Computed values

The Ag_Sr defect in Sr2BaO3 (No. 164) was studied in the study of a defect in HSE06 (with r2SCAN's lattice and size correction), where its HSE06 donor charge transition level below the conduction band minimum equals 3.27 eV and its defect acceptor ionization energy EA − EV calculated with HSE06 equals 1.03 eV.